{"formula": "strontium pyroborate", "sg": "Immm", "xc": "r2SCAN", "energy separation between the two highest valence bands [eV]": 0.91}
{"formula": "PtSnO4", "sg": "Cmmm", "xc": "r2SCAN", "energy separation between the two highest valence bands [eV]": 0.96}